DFT results

Within r2SCAN, Ag4SnF10 (space group I4/m, No. 87) is found to have a Curie temperature of 56 K, a mean field temperature of 188 K, a Curie Weiss temperature of 188 K and a magnon bandwidth of 348 meV.

SrFeF6 (space group R-3m) was studied in r2SCAN, where its Curie temperature equals 180 K, its mean field temperature equals 242 K, its Curie Weiss temperature equals 242 K and its magnon bandwidth equals 63 meV.

Within r2SCAN, Rb3Na2ZnF9 (space group P-3m1) is found to have a Curie temperature of 97 K, a mean field temperature of 193 K, a Curie Weiss temperature of 82 K and a magnon bandwidth of 681 meV.

V3Cr2Ni (space group P4/mmm, No. 123) was studied in r2SCAN, where its Curie temperature equals 1220 K, its mean field temperature equals 1860 K, its Curie Weiss temperature equals -2580 K and its magnon bandwidth equals 693 meV.

Within r2SCAN, Tl2IrBr2Cl4 (space group C2/m, No. 12) is found to have a Curie temperature of 152 K, a mean field temperature of 191 K, a Curie Weiss temperature of 191 K and a magnon bandwidth of 141 meV.

AgNi2S4 (space group Fd-3m, No. 227) was studied in r2SCAN, where its Curie temperature equals 222 K, its mean field temperature equals 251 K, its Curie Weiss temperature equals 251 K and its magnon bandwidth equals 351 meV.

Within r²SCAN+U, CaMn6SiO12 (space group I4_1/acd, No. 142) is found to have a Curie temperature of 191 K, a mean field temperature of 275 K, a Curie Weiss temperature of 273 K, a magnon bandwidth of 61 meV, a spin wave stiffness of 60 meV Å² and an exchange stiffness of 2.7 pJ/m.

CuRuO3 (space group Im-3) was studied in r2SCAN, where its Curie temperature equals 314 K, its mean field temperature equals 491 K, its Curie Weiss temperature equals 165 K and its magnon bandwidth equals 418 meV.